Calculated properties

| crystal | space group | system | theory | result |
|---|---|---|---|---|
| Ga$_2$O$_7$Si$_2$ | No. 14 | - | r2SCAN meta-GGA | G-modulus 71 GPa; modulus of elasticity 181 GPa |
| Cs4Mg3CdF12 | R-3m | - | r2SCAN shifted to the HSE06 gap | ordinary refractive index at 589 nm 1.51; n$_c$(589 nm) 1.50 |
| Mo$_8$TaV$_2$ | No. 12 | - | r2SCAN meta-GGA | density of states at the Fermi level 0.50 per eV per atom |
| ordered Zr$_{0.5}$Ti$_{0.5}$FeIrAl | No. 115 | - | r2SCAN meta-GGA | ΔE$_f$ -0.7 eV/atom |
| WSnS2Se2 | R3m | - | r2SCAN+rVV10 | V/N 22 A^3/atom |
| Ba3FeGe5O14 | C2 | - | r2SCAN+U | spontaneous magnetization 0.14 T |
| N$_3$OZr$_4$ | No. 65 | (201) facet, slab: large | RPBE | hydrogen adsorption energy calculated with the RPBE functional -0.36 eV |
| Hf$_2$O$_9$Pb$_3$Zr | No. 8 | - | LAK | calculated bandgap energy 3.7 eV |
| AgBa$_8$Bi$_5$ | No. 82 | - | r2SCAN shifted to the HSE06 gap with spin–orbit coupling | ordinary refractive index at 589 nm 3.05; n$_c$(589 nm) 3.18 |
| Al$_3$Ga$_2$Zn$_2$ | No. 12 | - | r2SCAN meta-GGA | Al 3p orbital occupancy per atom 2.3; DOS-weighted average of E − E$_F$ over occupied Al 3p states -4.70 eV |
| PPdS$_4$ | No. 2 | - | r2SCAN+rVV10 | elastic constant C$_{11}$ 16.0 GPa; elastic constant C$_{12}$ 12.8 GPa; elastic constant C$_{13}$ 11.3 GPa; elastic constant C$_{22}$ 31.1 GPa; elastic constant C$_{23}$ 15.2 GPa; elastic constant C$_{33}$ 22.2 GPa |
| PaNiAs | P-6m2 | - | r2SCAN meta-GGA | Pa 6d partial density of states at the Fermi level per eV per Pa atom 0.20; Pa 5f partial density of states at the Fermi level per eV per Pa atom 0.28; Ni 3d partial density of states at the Fermi level per eV per Ni atom 0.037; As 4s partial density of states at the Fermi level per eV per As atom 0.001; As 4p partial density of states at the Fermi level per eV per As atom 0.006 |